DFT results

Calculations on the (112̄0) facet of AuPd₂Ba in R3̄m (6.9 Å film) with DFT (r2SCAN) yield an average nearest-neighbor distance of 2.763 Å, a distance between the top and bottom atomic planes of the slab of 4.770 Å and a shortest interatomic distance d_min of 2.672 Å.

Calculations on Ag2ZnSiS4 in Pc (+1.5% uniaxial strain along [001], other dimensions held) with hybrid DFT (HSE06) yield an average nearest-neighbor distance of 2.269 Å, a shortest Si nearest-neighbour distance of 2.134 Å and a maximum first-shell bond length around silicon of 2.139 Å.

With DFT (PBEsol), we obtain for a (110) slab of PtLaAs (about 7 Å thick (on the ordered crystal's own axes), with Y for the outermost La) an average nearest-neighbor distance of 2.613 Å, a vertical distance between the top and bottom atoms of 6.282 Å and a distance from a substituent to the closest unsubstituted atom of the slab of 2.841 Å.

Calculations on BiIn₂Au₂ in P3m1 (on the lattice of Au2In2Sb) with DFT (r2SCAN) yield an average nearest-neighbor distance of 2.822 Å and an average Bi-site bond length (6 nearest neighbors) of 3.026 Å.

Calculations on InLi₂AgF₆ in R3 (on the lattice of NaLi2InF6) with DFT (r2SCAN) yield an average nearest-neighbor distance of 1.976 Å and an average Ag-site bond length (6 nearest neighbors) of 2.445 Å.

Calculations on Ni₂ZrSi₂ in I4/mmm (+1.5% uniaxial strain along [001], other dimensions held) with DFT (r2SCAN) yield an average nearest-neighbor distance of 2.393 Å, a shortest Zr nearest-neighbour distance of 2.901 Å and a maximum first-shell bond length around zirconium of 3.083 Å.

With DFT (r2SCAN), we obtain for V₃TiC₃ in R3m (+3% biaxial strain in the (0001) plane, other dimensions held) an average nearest-neighbor distance of 2.063 Å, a shortest V nearest-neighbour distance of 1.990 Å and a maximum first-shell bond length around vanadium of 2.199 Å.

With hybrid DFT (HSE06), we obtain for SnRb₂F₂Cl₄ in C2/m (on the lattice of Rb2GeF2Cl4) an average nearest-neighbor distance of 2.372 Å and an average Sn-site bond length (2 nearest neighbors) of 1.976 Å.

With DFT (PBEsol), we obtain for D03 Fe₃Ge (+2% biaxial strain in the (110) plane, other dimensions held) an average nearest-neighbor distance of 2.456 Å, a shortest Ge nearest-neighbour distance of 2.455 Å and a maximum first-shell bond length around germanium of 2.489 Å.

Calculations on Cu₂K₆IBr₃ in C2 (on the lattice of K6Au2IBr3) with hybrid DFT (HSE06) yield an average nearest-neighbor distance of 3.345 Å and an average Cu-site bond length (6 nearest neighbors) of 3.439 Å.

With DFT (r2SCAN), we obtain for the (001) facet of SnRu₆Hf₅ in Immm (6.8 Å film) an average nearest-neighbor distance of 2.716 Å, a distance between the top and bottom atomic planes of the slab of 4.613 Å and a shortest interatomic distance d_min of 2.674 Å.

With r²SCAN+D3(BJ), we obtain for an isolated sheet of ordered InSe₀.₅S₀.₅ in Imm2 (1 layer) an average nearest-neighbor distance of 2.555 Å, a vertical distance between the top and bottom atoms of 5.418 Å, a unit cell dimension a of 3.941 Å and a cell length b of 6.816 Å.

With hybrid DFT (HSE06), we obtain for Pb₄GeSe₂Te₃ in I4mm (on the lattice of Pb4SnSe2Te3) an average nearest-neighbor distance of 2.932 Å and an average Ge-site bond length (6 nearest neighbors) of 3.146 Å.

Calculations on CuAg₉ in P4/m (+3% biaxial strain in the (100) plane, other dimensions held) with DFT (r2SCAN) yield an average nearest-neighbor distance of 2.860 Å, a shortest Ag nearest-neighbour distance of 2.841 Å and a maximum first-shell bond length around silver of 3.013 Å.

Calculations on a (010) slab of GaTi₂Ge₃ (about 11 Å thick (on the ordered crystal's own axes), with Nb for the outermost Ti) with DFT (PBEsol) yield an average nearest-neighbor distance of 2.583 Å, a vertical distance between the top and bottom atoms of 9.585 Å and a distance from a substituent to the closest unsubstituted atom of the slab of 2.554 Å.

Calculations on La₄SiSbSe₂ in Imma (on the lattice of La4SiSbTe2) with DFT (r2SCAN) yield an average nearest-neighbor distance of 3.213 Å and an average Se-site bond length (6 nearest neighbors) of 3.216 Å.

With hybrid DFT (HSE06), we obtain for the (100) facet of ZnMg₂S₂Se in Cmc2₁ (11.9 Å film) an average nearest-neighbor distance of 2.385 Å, a distance between the top and bottom atomic planes of the slab of 10.18 Å and a shortest interatomic distance d_min of 2.313 Å.

With DFT (r2SCAN), we obtain for ordered Sc₀.₂₅Al₀.₇₅N in P3m1 (+1% biaxial strain in the (0001) plane, other dimensions held) an average nearest-neighbor distance of 1.921 Å, a shortest N nearest-neighbour distance of 1.890 Å and a maximum first-shell bond length around nitrogen of 2.175 Å.

With DFT (r2SCAN), we obtain for the (110) facet of Cu₂YMg in Fm3̄m (7.0 Å film) an average nearest-neighbor distance of 2.764 Å, a distance between the top and bottom atomic planes of the slab of 4.804 Å and a shortest interatomic distance d_min of 2.711 Å.